Simulation summary

Compound, Space group, Case, Functional, Remark, Result, observed
In2Si0.7Ge1.3O7, #12, random solid solution, HSE06 hybrid DFT, -, theoretical band gap including spin-orbit coupling 4.12 eV; theoretical direct gap Eg^dir 4.15 eV; theoretical bowing parameter b of the energy gap 0.19 eV, -
monoclinic Ag2Al, #8, -, r2SCAN meta-GGA, -, density of electronic states at εF 0.25 per eV per atom, -
BaCuCo2F8, P-1, -, r2SCAN+U, -, formation energy relative to the convex hull 109 meV atom⁻¹; density 4.48 g/cm3, -
orthorhombic GaInO4Zn, #63, "(010)-oriented surface, terminated by half a plane of In2O4, with ZnGa beneath", r2SCAN meta-GGA, -, mean in-plane tensile surface stress -0.5 N/m, -
ZnAl2Se2S2, P-4, -, HSE06 hybrid DFT, -, heat of formation -1.06 eV atom⁻¹, -
monoclinic AlCa2O6Sb, #14, at 300 K, r2SCAN meta-GGA, -, phonon frequency below which 50% of the heat is carried for a grain size of 100 nm 104 1/cm; phonon frequency below which 90% of the heat is carried for a grain size of 100 nm 365 1/cm, -
rhombohedral K4MgP2, #166, (10-14)-oriented surface, r2SCAN meta-GGA, -, surface energy per unit area 0.27 J m⁻², -
Ti2WAl3, Cmmm, -, WC, -, DOS near EF (about ±0.2 eV) 0.678 states/eV per atom, -
monoclinic HfO2, P21/c, Ba on Hf's site next to La on Hf's site, HSE06 hybrid DFT, the host may rearrange around Ba_Hf–La_Hf(0); the host may rearrange around Ba_Hf(0), pair binding energy (> 0 is attractive) for (Ba_Hf-La_Hf)^{0} from Ba_Hf^{0} + La_Hf^{0} 0.37 eV, -
Ca6TiO8, Fm-3m, electrons, HSE06 with spin–orbit coupling, -, maximum power factor divided by relaxation time at 300 K 14 ×10¹⁰ W/(m K² s); maximum power factor divided by relaxation time at 600 K 29 ×10¹⁰ W/(m K² s); maximum power factor divided by relaxation time at 900 K 33 ×10¹⁰ W/(m K² s), -
Ni3CuAl2, Cmmm, -, r2SCAN meta-GGA, -, reflectivity (450 nm) 44 %; reflectivity (550 nm) 56 %; reflectivity (633 nm) 61 %; reflectivity (650 nm) 63 %, -
rhombohedral KNO3, #160, -, r2SCAN meta-GGA, -, "Eg (r2SCAN, no SOC) 3.62 eV", -
monoclinic As2GeLa4S, #10, -, r2SCAN+rVV10, -, λ_dip (reflectance) 530 nm; reflectance at the local minimum of the reflection spectrum 28 %, -
CsBrO3, R3m, electrons, HSE06 with spin–orbit coupling, -, thermopower at 300 K for a doping level of 1e+18 cm⁻³ -486 μV K⁻¹; thermopower at 300 K for a doping level of 1e+19 cm⁻³ -291 μV K⁻¹; thermopower at 300 K for a doping level of 1e+20 cm⁻³ -125 μV K⁻¹; thermopower at 300 K for a doping level of 1e+21 cm⁻³ -52 μV K⁻¹, -
K6CdTe4, P63mc, -, r2SCAN+rVV10, -, average Bader charge of K 0.78 e; average Bader charge of Cd 0.52 e; average Bader charge of Te -1.30 e, -
SrP2O6, P21/c, -, r2SCAN meta-GGA, -, heat of formation -2.73 eV atom⁻¹, "SrP2O6 (phase not stated): formation enthalpy = -587.5 kcal/mol (derived from vapour pressure data, Knudsen effusion)"
triclinic Rb2SSiTe2, #2, -, r2SCAN+rVV10, -, CBM effective mass 1.10 m_0, -
Y3Te2Se2, C2/m, -, r2SCAN+rVV10, -, volume per atom 30.1 Å³/atom, -
orthorhombic BeCuGaS4Zn, #17, P substituting for S, r2SCAN+rVV10, -, width of the acceptor-related luminescence band at room temperature 0.22 eV, -
monoclinic Mg2O8Se3, #15, -, r2SCAN meta-GGA, -, ω_max 878 1/cm; highest zone-centre LO frequency 878 1/cm; ⟨ωph⟩ 379 1/cm; equivalent Debye temperature for the first phonon frequency moment 726 K; largest frequency gap in the phonon band structure 34 1/cm; zero-point vibrational energy (ZPVE) 70.4 meV atom⁻¹, -
rhombohedral AlBa2NbS6, #166, -, r2SCAN meta-GGA, -, electric field gradient (EFG) Vzz at niobium nuclei -0.90 ×10²¹ V/m²; asymmetry parameter of the electric field gradient at Nb 0.00; abs(CQ) for Nb 6.98 MHz; position of the highest-frequency peak in the niobium NQR spectrum 1.16 MHz, -
rhombohedral Al2CO, #166, at 12 GPa, DFT (PBEsol), -, "minimum optical phonon frequency ω_min at the Γ point (imaginary modes negative) 148.8 1/cm; isotropic average of the lattice thermal conductivity tensor at 300 K 27.61 W/mK; phonon thermal conductivity perpendicular to the c-axis at 300 K 29.31 W/mK; κl,avg (300 K, no isotope scattering) 27.64 W/mK", -
monoclinic AlCu6Zn2, #12, -, r2SCAN meta-GGA, -, single-crystal elastic constant C44 75.7 GPa; single-crystal elastic constant C55 37.3 GPa; single-crystal elastic constant C66 87.1 GPa; single-crystal elastic constant C15 45.2 GPa; single-crystal elastic constant C25 -6.6 GPa; single-crystal elastic constant C35 -36.1 GPa, -
monoclinic La4NNi2, #12, -, r2SCAN meta-GGA, -, La 5d orbital occupancy per atom 2.1; La 5d-band center vs. EF (occupied states) -1.85 eV; La 4f orbital occupancy per atom 0.2; La 4f-band center vs. EF (occupied states) -1.73 eV; Ni 3d orbital occupancy per atom 8.8; Ni 3d-band center vs. EF (occupied states) -1.86 eV, -